Computed values

formula	space group	functional	remark	frequency of the most intense IR-active mode [cm^-1]
RbLuMgS3	Cmcm	r2SCAN meta-GGA	with a line 95% as strong at 151 cm⁻¹	186